Formula  Space group  Functional  Ratio of the lowest phonon gap's upper edge to its lower (1 if there is no gap) by a learned potential  Zero-point energy by a learned potential [meV per atom]  Vibrational entropy at 298 K by a learned potential [J/(mol K)]
KLiSO4  Pna21  a learned potential, harmonic, on a structure that the potential relaxed and DFT didn't  1.67  87.4  143.5
Mn3WO6  R-3  a learned potential, harmonic, on a structure that the potential relaxed and DFT didn't  1.1  60.4  218